Simulation summary

r²SCAN+U+rVV10 run on CsCaCrCl6 (P312, #149) finished: site-projected magnetic moment of Cr = 2.75 μ_B
DFT (PBEsol) run on Ti3Sn (Pm-3m), -0.5% uniaxial strain along [111] finished: lowest ω_opt(Γ) (< 0 if imaginary) = 164.8 1/cm
r²SCAN+rVV10 run on Rb3YCl6 (C2/c) finished: electron density-of-states effective mass = 2.5 m0, CB effective density of states at 300 K = 9.6e+19 cm^-3, gap to the next-higher conduction band = 0.00 eV, hole effective mass m_h* = 7.4 m0, density of states effective mass of holes = 5.8 m0, effective density of states for holes at T = 300 K = 3.5e+20 cm^-3
r²SCAN+U run on LiMn4O8 (P2_12_12_1, #19) finished: computed direct band gap = 1.34 eV
r²SCAN+rVV10 run on Ti2Nb4SnTe (Pmmm, #47) finished: density = 8.20 g/cm3, formation energy with respect to competing phases = 77 meV per atom, atomisation energy per atom = 5.67 eV atom⁻¹, density of states at the Fermi level = 1.03 per eV per atom
DFT (r2SCAN) run on K2ZnP4O12 (Cc, #9) finished: conduction-band Fröhlich electron–phonon coupling constant = 3.73, polaronic binding energy of a conduction electron = 180 meV, polaron effective mass m*_p (electron) = 1.2 m0, hole–LO-phonon Fröhlich coupling α_h = 11.3, average LO phonon energy = 46 meV
rigid-ion Morse (force field) run on SrCaTi2SnO8 (Cm, #8) (remark: doubtful: the cell is unstable against strain in DFT) finished: incompressibility = 112 GPa
DFT (r2SCAN) run on Zn2AsPO7 (Cm, #8) finished: V/N = 11 Å3/atom
DFT (r2SCAN) run on ZrIr6Zn5 (Cmmm, #65) finished: free-carrier plasma frequency = 5.53 eV, square root of the mean-square Fermi velocity = 6.62 ×10⁵ m/s, electrical resistivity times electron MFP = 11.2 ×10⁻¹⁶ Ω m², minimum plasma energy ħω_p = 5.14 eV, ω_p,max = 6.03 eV, resistivity × MFP along the best axis = 9.82 ×10⁻¹⁶ Ω m²
WC run on ZrTi2Ru (P4/mmm, #123) finished: computed E_gap = 0.0 eV
DFT (PBEsol) run on FeB-type MnB (Pnma), +1% biaxial strain in the (100) plane finished: lowest ω_opt(Γ) (< 0 if imaginary) = 238.6 1/cm
DFT (r2SCAN) run on α-SrGe(PO4)2, for T = 300 K finished: median mean free path of heat-carrying phonons = 21 nm, thermal-conductivity-weighted median phonon group velocity = 3.1 km/s, median relaxation time τ of the heat carriers = 6.3 ps
DFT (r2SCAN) run on La5Ir2In (I4/mcm) finished: n(La 5d) per atom summed over filled states = 2.1, normalized first moment of the occupied La 5d projected density of states about E_F = -1.97 eV, n(La 4f) per atom summed over filled states = 0.2, normalized first moment of the occupied La 4f projected density of states about E_F = -1.72 eV, n(Ir 5d) per atom summed over filled states = 8.0, normalized first moment of the occupied Ir 5d projected density of states about E_F = -2.65 eV
DFT (r2SCAN) run on CaMn6P4 (P-6m2, #187) finished: incompressibility = 65 GPa
r²SCAN+rVV10 run on ZnSnSbP (I212121), at 300 K finished: median mean free path of heat-carrying phonons = 190 nm, thermal-conductivity-weighted median phonon group velocity = 2.0 km/s, median relaxation time τ of the heat carriers = 81 ps
DFT (PBEsol) run on FeIr3 (Pm-3m, #221), uniaxially strained by +1.6% along [001], zero transverse strain finished: uniaxial stress (tension positive) = 7.521 GPa
DFT (r2SCAN) run on Al7P2As3Sb2 (R3m) finished: density = 3.562 g/cm3, ⟨d_NN⟩ = 2.453 Å, cell parameter a = 4.072 Å, unit-cell parameter c = 70.05 Å, average Al-site bond length (4 nearest neighbors) = 2.499 Å
DFT (r2SCAN) run on Sc2Ti3Ga4 (P2_1/c, #14) finished: n(Ga 4p) per atom summed over filled states = 2.6, normalized first moment of the occupied Ga 4p projected density of states about E_F = -2.08 eV
r²SCAN+rVV10 run on KLiMgCl4 (P2_1/m, #11) finished: conduction-band effective mass = 0.45 m0
r²SCAN+U run on Ti3V2O9 (C2/c, #15) finished: V-site V_zz = -7.13 ×10²¹ V/m², electric field gradient asymmetry η at the vanadium nucleus = 0.43, size of the V NMR quadrupolar coupling C_Q = 8.97 MHz, highest-frequency V NQR line = 1.89 MHz
DFT (r2SCAN) run on BaZn6Ga12 (R-3m, #166) finished: real dielectric function ε_1(633 nm) = -36, imaginary part of the dielectric function at 633 nm = 26
r²SCAN+U run on BaCr(PO4)2 (P-3, #147) finished: Ba-site V_zz = 9.39 ×10²¹ V/m², electric field gradient asymmetry η at the barium nucleus = 0.00, size of the Ba NMR quadrupolar coupling C_Q = 53.6 MHz, highest-frequency Ba NQR line = 26.8 MHz, Cr-site V_zz = 8.25 ×10²¹ V/m², electric field gradient asymmetry η at the chromium nucleus = 0.00
hybrid DFT (HSE06) run on HgIn4As4Se (R3m, #160) finished: computed direct band gap = 0.30 eV, computed band gap with SOC = 0.17 eV
DFT (r2SCAN) run on Y4Pt2O (P2_1/m, #11) finished: interband imaginary permittivity ε″ at 3 eV = 6.4, interband imaginary permittivity ε″ at 5 eV = 6.7